Computed values

With GGA-PBEsol, we obtain for PbSnCaSrTe4 [No. 10] a unit cell volume of 265.9 Å³ and a number of formula units Z of 1.
With PET-MAD-S 1.6 (machine-learned potential), we obtain for Sc6AsP2S3 [No. 12] a unit cell volume of 445.4 Å³ and a number of atoms in the cell of 24.
Calculations on Ni2BaAsP [No. 129] with r²SCAN yield a unit cell volume (Z = 2) of 192.1 Å³.
Calculations on VAg2BaSe4 [No. 23] with SevenNet-l3i5 (machine-learned potential) yield a unit cell volume (Z = 2) of 440.7 Å³ and a volume per atom of 27.54 Å³.
Calculations on Sn2In2AlPtSr3 [No. 38] with MACE-MPA-0 (machine-learned potential) yield a unit cell volume (Z = 2) of 494.9 Å³ and a volume per atom of 27.49 Å³.
Calculations on TiCaLi2O4 [No. 121] with GGA-PBEsol yield a unit cell volume of 176.2 Å³ and a number of atoms in the cell of 16.
Calculations on CuPtZr4 [No. 97] with r²SCAN yield a unit cell volume of 235.7 Å³ and a number of atoms in the cell of 12.
With PET-MAD-S 1.6 (machine-learned potential), we obtain for chalcopyrite ZnGeP2 [I-42d] a unit cell volume of 319.8 Å³ and a number of formula units Z of 4.
With GGA-PBEsol, we obtain for Ba4Pd3PtTe4 [C2] a unit cell volume of 678.1 Å³ and a number of formula units Z of 2.
With MACE-MPA-0+D3(BJ) (machine-learned potential), we obtain for LiNaSeO4 [No. 216] a unit cell volume of 519.4 Å³, a number of atoms in the cell of 28 and a volume per atom of 18.55 Å³.
Calculations on MgSnO2 [R-3m] with PET-OMat-S (machine-learned potential) yield a unit cell volume (hexagonal axes, 12 atoms) of 155.8 Å³ and a volume per atom of 12.98 Å³.
With GGA-PBE, we obtain for indium monosulfide [No. 12] a unit cell volume (8 atoms) of 225.5 Å³.
With GGA-PBE, we obtain for GeSi3O8 [No. 71] a unit cell volume of 203.9 Å³ and a number of formula units Z of 2.
With r²SCAN, we obtain for Nb4K2O11 [No. 161] a unit cell volume (hexagonal axes, Z = 6) of 1269 Å³.
Calculations on Mg2Ca2OF6 [No. 59] with GGA-PBEsol yield a unit cell volume (Z = 2) of 271.5 Å³.
Calculations on SnRe2O8 [P-3m1] with r²SCAN yield a unit cell volume (Z = 1) of 186.4 Å³.